Calculations on Ba2Pd6PtSi (space group C2/m) with DFT (r2SCAN) yield a Ba 5d partial density of states at the Fermi level per eV per Ba atom of 0.15, a Pd 4d partial density of states at the Fermi level per eV per Pd atom of 0.15, a Pt 5d partial density of states at the Fermi level per eV per Pt atom of 0.26 and a Si 3p partial density of states at the Fermi level per eV per Si atom of 0.34.
With DFT (r2SCAN), we obtain for Ca2PtCu2 (space group Immm, #71) a Ca 3d partial density of states at the Fermi level per eV per Ca atom of 0.39, a Pt 5d partial density of states at the Fermi level per eV per Pt atom of 0.22 and a Cu 3d partial density of states at the Fermi level per eV per Cu atom of 0.088.
Calculations on Cs2KCr2Br7 (space group I4/mmm, #139) with r2SCAN+U+rVV10 yield a Cr 3d partial density of states at the Fermi level per eV per Cr atom of 0.72 and a Br 4p partial density of states at the Fermi level per eV per Br atom of 0.071.
With DFT (r2SCAN), we obtain for TaPd5P (space group P4/mmm, #123) a Ta 5d partial density of states at the Fermi level per eV per Ta atom of 1.51, a Pd 4d partial density of states at the Fermi level per eV per Pd atom of 0.28 and a P 3p partial density of states at the Fermi level per eV per P atom of 0.46.
Calculations on HoAgPb (space group P6_3mc, #186) with DFT (r2SCAN) yield a Ho 5d partial density of states at the Fermi level per eV per Ho atom of 0.24, an Ag 4d partial density of states at the Fermi level per eV per Ag atom of 0.022, a Pb 6s partial density of states at the Fermi level per eV per Pb atom of 0.005 and a Pb 6p partial density of states at the Fermi level per eV per Pb atom of 0.078.
Calculations on Ba2SrMgO (space group P4/mmm, #123) with r2SCAN+rVV10 yield a Ba 5d partial density of states at the Fermi level per eV per Ba atom of 0.68, a Sr 4d partial density of states at the Fermi level per eV per Sr atom of 0.33 and an O 2p partial density of states at the Fermi level per eV per O atom of 0.016.
With r2SCAN+rVV10, we obtain for La3Sb3N (space group C2/m, #12) a La 5d partial density of states at the Fermi level per eV per La atom of 0.23, a La 4f partial density of states at the Fermi level per eV per La atom of 0.045, a Sb 5s partial density of states at the Fermi level per eV per Sb atom of 0.025, a Sb 5p partial density of states at the Fermi level per eV per Sb atom of 0.32 and a N 2p partial density of states at the Fermi level per eV per N atom of 0.035.
With DFT (r2SCAN), we obtain for Ti3NbZn2 (space group P4/mmm, #123) a Ti 3d partial density of states at the Fermi level per eV per Ti atom of 0.81, a Nb 4d partial density of states at the Fermi level per eV per Nb atom of 0.50 and a Zn 3d partial density of states at the Fermi level per eV per Zn atom of 0.011.
With DFT (r2SCAN), we obtain for Mg5Au2Ge (space group Pbam, #55) an Au 5d partial density of states at the Fermi level per eV per Au atom of 0.034, a Ge 4s partial density of states at the Fermi level per eV per Ge atom of 0.031 and a Ge 4p partial density of states at the Fermi level per eV per Ge atom of 0.55.
Calculations on Sr2CoGaN (space group P4/mmm) with DFT (r2SCAN) yield a Sr 4d partial density of states at the Fermi level per eV per Sr atom of 0.26, a Co 3d partial density of states at the Fermi level per eV per Co atom of 0.28, a Ga 4s partial density of states at the Fermi level per eV per Ga atom of 0.050, a Ga 4p partial density of states at the Fermi level per eV per Ga atom of 0.83 and a N 2p partial density of states at the Fermi level per eV per N atom of 0.11.
Calculations on Pd2In2Al (space group P-3m1, #164) with DFT (r2SCAN) yield a Pd 4d partial density of states at the Fermi level per eV per Pd atom of 0.15, an In 5s partial density of states at the Fermi level per eV per In atom of 0.038, an In 5p partial density of states at the Fermi level per eV per In atom of 0.22 and an Al 3p partial density of states at the Fermi level per eV per Al atom of 0.25.
With DFT (r2SCAN), we obtain for CeAm2N3 (space group Immm, #71) a Ce 5d partial density of states at the Fermi level per eV per Ce atom of 0.23, a Ce 4f partial density of states at the Fermi level per eV per Ce atom of 0.96, an Am 6d partial density of states at the Fermi level per eV per Am atom of 0.19, an Am 5f partial density of states at the Fermi level per eV per Am atom of 1.67 and a N 2p partial density of states at the Fermi level per eV per N atom of 0.12.